First-principles data

Task: estimate the r2SCAN+rVV10 result for the 121Sb Mössbauer spectrum of tetragonal BaHg$_{3}$Sb [I4mm, tetragonal].
Answer: δ$_{IS}$ (Sb, rel. to InSb) -0.68 mm/s, Sb quadrupole coupling constant -7.28 mm/s, V$_{zz}$ at the Sb nucleus 16.6 ×10²¹ V/m² and η of the EFG at Sb 0.00

Q: What does r2SCAN+rVV10 give for the 121Sb Mössbauer spectrum of monoclinic CuSb$_{2}$F$_{8}$ [C2/m, monoclinic]?
A: The δ$_{IS}$ (Sb, rel. to InSb) is -8.30 mm/s, the Sb quadrupole coupling constant is 11.88 mm/s, the V$_{zz}$ at the Sb nucleus is -27.1 ×10²¹ V/m² and the η of the EFG at Sb is 0.69.

Task: estimate the r2SCAN meta-GGA result for the 121Sb Mössbauer spectrum of orthorhombic BaSbO(BO$_{3}$) [Pnma, orthorhombic].
Answer: δ$_{IS}$ (Sb, rel. to InSb) -3.03 mm/s, Sb quadrupole coupling constant 21.44 mm/s, V$_{zz}$ at the Sb nucleus -48.9 ×10²¹ V/m² and η of the EFG at Sb 0.35

Q: What does r2SCAN+rVV10 give for the 121Sb Mössbauer spectrum of tetragonal FrMgSb [P4/nmm, tetragonal]?
A: The δ$_{IS}$ (Sb, rel. to InSb) is 1.11 mm/s, the Sb quadrupole coupling constant is 0.06 mm/s, the V$_{zz}$ at the Sb nucleus is -0.131 ×10²¹ V/m² and the η of the EFG at Sb is 0.00.

Q: What does r2SCAN+rVV10 give for the 121Sb Mössbauer spectrum of orthorhombic Ra$_{2}$HgSb$_{2}$ [Ibam, orthorhombic]?
A: The δ$_{IS}$ (Sb, rel. to InSb) is 0.48 mm/s, the Sb quadrupole coupling constant is 9.69 mm/s, the V$_{zz}$ at the Sb nucleus is -22.1 ×10²¹ V/m² and the η of the EFG at Sb is 0.18.

Q: What does r2SCAN meta-GGA give for the 121Sb Mössbauer spectrum of tetragonal Zr$_{4}$TiSiSb$_{2}$ [I4/mcm, tetragonal]?
A: The δ$_{IS}$ (Sb, rel. to InSb) is 2.34 mm/s, the Sb quadrupole coupling constant is -4.17 mm/s, the V$_{zz}$ at the Sb nucleus is 9.52 ×10²¹ V/m² and the η of the EFG at Sb is 0.94.

Task: estimate the r2SCAN+rVV10 result for the 121Sb Mössbauer spectrum of tetragonal YSbOSe$_{2}$ [P4/nmm, tetragonal].
Answer: δ$_{IS}$ (Sb, rel. to InSb) -5.60 mm/s, Sb quadrupole coupling constant 5.38 mm/s, V$_{zz}$ at the Sb nucleus -12.3 ×10²¹ V/m² and η of the EFG at Sb 0.00

Q: What does r2SCAN meta-GGA give for the 121Sb Mössbauer spectrum of cubic Ni$_{3}$Sb [Pm-3m, cubic]?
A: The δ$_{IS}$ (Sb, rel. to InSb) is 3.09 mm/s and the Sb quadrupole coupling constant is 0.00 mm/s.

Q: What does r2SCAN+rVV10 give for the 121Sb Mössbauer spectrum of Ba2In2Bi2Sb [C2/m]?
A: The δ$_{IS}$ (Sb, rel. to InSb) is 0.82 mm/s, the Sb quadrupole coupling constant is -11.98 mm/s, the V$_{zz}$ at the Sb nucleus is 27.3 ×10²¹ V/m² and the η of the EFG at Sb is 0.02.

Q: What does r2SCAN meta-GGA give for the 121Sb Mössbauer spectrum of NaWSbO6 [Imma]?
A: The δ$_{IS}$ (Sb, rel. to InSb) is 8.74 mm/s, the Sb quadrupole coupling constant is -1.14 mm/s, the V$_{zz}$ at the Sb nucleus is 2.60 ×10²¹ V/m² and the η of the EFG at Sb is 0.26.

Q: What does r2SCAN meta-GGA give for the 121Sb Mössbauer spectrum of orthorhombic YGeSbO$_{5}$ [Pbca, orthorhombic]?
A: The δ$_{IS}$ (Sb, rel. to InSb) is -5.48 mm/s, the Sb quadrupole coupling constant is 14.92 mm/s, the V$_{zz}$ at the Sb nucleus is -34.0 ×10²¹ V/m² and the η of the EFG at Sb is 0.04.

Q: What does r2SCAN+rVV10 give for the 121Sb Mössbauer spectrum of Sb2TeS2 [R-3m]?
A: The δ$_{IS}$ (Sb, rel. to InSb) is -7.13 mm/s, the Sb quadrupole coupling constant is 0.16 mm/s, the V$_{zz}$ at the Sb nucleus is -0.37 ×10²¹ V/m² and the η of the EFG at Sb is 0.00.